Computed values

PBE gives tetragonal Mg2Ir5B2P in P4/mbm a density of 13.71 g/cm³, an E_compound − E_competing phases of -22 meV/atom, a cohesive energy E_c of 6.04 eV atom⁻¹ and a Fermi-level density of states of 0.29 per eV per atom.
PBEsol gives rhombohedral KYS2 in R-3m (at 6 GPa) a B_0 of 73 GPa.
HSE06 predicts that skutterudite Sn3Ir2Te3 in R-3 has a calculated lowest direct bandgap of 1.14 eV and a calculated band gap including spin-orbit coupling of 1.14 eV.
r2SCAN+rVV10 gives monoclinic AgI7Br2 in C2 a net magnetization of 0.00 Bohr magnetons per atom.